Simulation summary

LaNiTeO6 [C2, monoclinic] / r2SCAN+U and HSE06 (remark: signs depend on the cell's orientation) / piezoelectric strain coefficient (d14) -10.4 pC/N / piezoelectric strain coefficient (d16) -16.3 pC/N / piezoelectric strain coefficient (d21) -5.4 pC/N / piezoelectric strain coefficient (d22) 5.1 pC/N / piezoelectric strain coefficient (d23) 2.1 pC/N / piezoelectric strain coefficient (d25) 9.9 pC/N
ZrBa$_{4}$N$_{4}$ [P$\bar{1}$] / r2SCAN + spin-orbit coupling (remark: The undoped crystal's own electrons and holes change the coefficient by 10 μV/K or more up to 10¹⁸ per cm³ at 900 K, and the second set's often at heavier doping and lower temperature too. Those values hang on the gap, and on giving electrons and holes the same relaxation time. r2SCAN usually makes a gap too narrow) / undoped Seebeck coefficient with scattering by density of states (600 K) -704 μV/K / undoped Seebeck coefficient with scattering by density of states (900 K) -562 μV/K
NpNa$_{5}$O$_{6}$ [C2/m] / r2SCAN / strongest infrared line 519 cm-1 / strongest infrared line's intensity 1197 km/mol / total infrared intensity 5118 km/mol / highest polar longitudinal frequency 683 cm-1
HgMgSi$_{2}$As$_{4}$ (001) surface [I$\bar{4}$], terminated by a half-occupied layer of As, with MgSi beneath, from the bulk band edges / r2SCAN / surface electron affinity 4.38 eV
Sr2CmRuO6 [P21/c] / r2SCAN / electrons per atom (filled shells, Cm 6d) 1.3 / band centre from the valence band top (filled shells, Cm 6d) -3.52 eV / electrons per atom (filled shells, Cm 5f) 7.1 / band centre from the valence band top (filled shells, Cm 5f) -1.20 eV / electrons per atom (filled shells, Ru 4d) 5.6 / band centre from the valence band top (filled shells, Ru 4d) -4.29 eV
AlY$_{4}$TeSe$_{2}$ [P2/m] / r2SCAN+rVV10 / absorption of a small sphere in water (400 to 700 nm) 25 μm²/μm³ / absorption of a small sphere in water (700 to 1350 nm) 10 μm²/μm³
InPdTi$_{4}$ [P4/mmm] / r2SCAN / unscreened plasma energy of free electrons 3.75 eV / least unscreened plasma energy over polarisations 2.61 eV / lowest plasmon 14.00 eV / plasmonic quality −ε1/ε2 at 633 nm 0.10 / sunlight absorbed by an opaque piece 42 % / daylight through a 10 nm film 21 %
chalcopyrite MgSnAs2 [I-42d], Sb on Sn's site / r2SCAN+rVV10 with HSE06 band edges / zero phonon line (hole capture at charge 0) 1.11 eV / relaxation energy (hole capture at charge 0) 0.19 eV / mean phonon energy (hole capture at charge 0) 24 meV / lower bound on the Huang Rhys factor (hole capture at charge 0) 7.9 / classical barrier to nonradiative capture (hole capture at charge 0) 1.16 eV / emission peak if radiative (hole capture at charge 0) 0.93 eV
alpha-magnesium pyrovanadate [P2$_{1}$/c], fluorine at the oxygen position, site 4e at 0.32 0.63 0.65, in the growth that favours it most / r2SCAN with HSE06 band edges (remark: further charges may be stable) / formation energy with Fermi level in mid gap 0.40 eV
Ga$_{3}$Ni$_{2}$Pr (100) surface [Cmcm] / RPBE / adsorption energy of N by RPBE -0.99 eV
C5H7N2O3PZn [P21/c] / r2SCAN+rVV10 / shear modulus 9.5 GPa / Young's modulus 24.3 GPa / Poisson ratio 0.29 / density 2.17 g/cm³ / hydrostatic bulk modulus 18.8 GPa / universal anisotropy index 0.74
Sn$_{3}$Zn$_{3}$Cu$_{6}$Se$_{4}$S$_{8}$ [Cm], vanadium at the tin position, site 2a at 0.67 0 0.84, in the growth that favours it most / r2SCAN with HSE06 band edges / formation energy with Fermi level at valence band top (charge +1) 0.98 eV / formation energy with Fermi level at valence band top (charge 0) 1.12 eV / formation energy with Fermi level at valence band top (charge -1) 1.89 eV
InSbTe$_{3}$ [R3m] / r2SCAN+rVV10 / density 6.40 g/cm³ / cohesive energy 2.85 eV/atom
MgAl3 [P63/mmc] / r2SCAN / reflectance (450 nm) 90 % / reflectance (550 nm) 90 % / reflectance (633 nm) 89 % / reflectance (650 nm) 89 %
Cd$_{3}$HgTe$_{4}$ [P$\bar{4}$3m] / HSE06 with spin-orbit coupling / excess of the least direct gap over the band gap by HSE06 with spin-orbit coupling 0.00 eV / narrowing of HSE06's band gap by spin-orbit coupling 0.30 eV
CsI$_{2}$ [C2/m] / r2SCAN+rVV10 / hole mass (along [10−1]) 0.13 m_e
NaZn4As3 [R-3m] / HSE06 + spin-orbit coupling / undoped Seebeck coefficient with scattering by density of states (600 K) 224 μV/K / undoped Seebeck coefficient with scattering by density of states (900 K) 53 μV/K
CuZr$_{6}$P$_{2}$ [P$\bar{6}$2m] / r2SCAN / unscreened plasma energy of free electrons 3.16 eV / least unscreened plasma energy over polarisations 2.40 eV / lowest plasmon 17.84 eV / sunlight absorbed by an opaque piece 44 % / daylight through a 10 nm film 22 % / width of hyperbolic range 0.00 eV
WNi12Ge3 [P4/mmm] / r2SCAN / volume 11.2 Å³ per atom
TcRaH$_{9}$ [P6$_{3}$/mmc] / HSE06 / theoretical least direct gap 4.80 eV / theoretical band gap with spin-orbit coupling 4.72 eV / theoretical least direct gap with spin-orbit coupling 4.72 eV
Mn$_{3}$LiCl$_{8}$ [C2/m] / r2SCAN+U+rVV10 / states at the Fermi level 0.41 per eV per atom
LaZrSbO6 [P312], at 600 K / r2SCAN / lattice thermal conductivity within one 100 nm grain (a) 2.5 W/(m K) / lattice thermal conductivity within one 100 nm grain (b) 2.5 W/(m K) / lattice thermal conductivity within one 100 nm grain (c) 2.0 W/(m K)
γ-chlorpropamide (C$_{10}$H$_{13}$ClN$_{2}$O$_{3}$S) / r2SCAN+rVV10 / electron mass (along a) 2.6 m_e / electron mass (along b) 8.2 m_e / electron mass (normal to the ab plane) 37 m_e
orthorhombic tantalum(V) nitride, fluorine at the nitrogen position, site 8f at 0 0.05 0.12, in equilibrium with the phases into which the crystal would decompose / r2SCAN with HSE06 band edges (remark: further charges may be stable) / formation energy with Fermi level at valence band top (charge +2) -3.42 eV / formation energy with Fermi level at valence band top (charge +1) -1.20 eV / formation energy with Fermi level at valence band top (charge 0) 1.04 eV
Ag$_{5}$PdCa$_{6}$ [Cmmm] / r2SCAN / width of hyperbolic range 0.00 eV / mean interband ε2 from 800 to 2500 nm 8.5
Ta$_{2}$V$_{0.75}$Fe$_{0.25}$O$_{6}$ [P4$_{2}$/mnm], random solid solution / r2SCAN+U / mean nearest neighbour distances (V–O) 2.12 Å / mean nearest neighbour distances (Fe–O) 2.14 Å
chalcopyrite silver aluminium telluride / r2SCAN / lattice constant a 6.369 Å / lattice constant c 12.10 Å / density 5.278 g/cm³ / mean distance to the nearest neighbour 2.675 Å / shortest distance from Ag to its first shell of neighbours 2.796 Å / longest distance from Ag to its first shell of neighbours 2.796 Å; vs experiment: a = 6.309, c = 11.85 Å (chalcopyrite, 298 K)
NiK$_{6}$Cl$_{8}$ [Fm$\bar{3}$m] / r2SCAN+U+rVV10 / Curie Weiss temperature -0.83 K
C7H8BrNO2S [P21/c] / r2SCAN+rVV10 / field gradient Vzz (N) -9.66 ×10²¹ V/m² / field gradient's asymmetry (N) 0.32 / quadrupole coupling size (N) 4.78 MHz / highest NQR line (N) 3.97 MHz / field gradient Vzz (S) 4.11 ×10²¹ V/m² / field gradient's asymmetry (S) 0.45
RhCuAl2 [P4/mmm] / PET-OMAD-S (machine-learned potential) / bulk modulus 153 GPa
IrOsRe$_{6}$ [P$\bar{6}$m2] / r2SCAN / volume 14.5 Å³ per atom
film of Cu$_{2}$O(110) [Pn$\bar{3}$m] on InAs(110) [F$\bar{4}$3m] / r2SCAN+rVV10 / shortest distance across 2.29 Å / interface dipole -0.36 eV